Computed values

| compound | method | remark | result |
|---|---|---|---|
| Cu6Sn5 with Zn on 5 of 10 Sn sites | r²SCAN | it fails the test of stability | volume change on forming from the elements 0.663 %; heat of formation 0.000667 eV/atom; energy above competing phases 0.074 eV/atom |
| Cu6Sn5 with Ag on 3 of 12 Cu sites | r²SCAN | - | volume change on forming from the elements -3.66 %; heat of formation -0.00826 eV/atom; energy above competing phases 0.036 eV/atom |
| Cu3Sn with Pt on 6 of 30 Cu sites and Al on 3 of 10 Sn sites | r²SCAN | - | volume change on forming from the elements -7.85 %; heat of formation -0.214 eV/atom; energy above competing phases 0.075 eV/atom |
| compound Cu10Sb3 | r²SCAN | - | volume change on forming from the elements -11.7 %; heat of formation 108.0 kJ/mol; energy above competing phases 108 kJ/mol |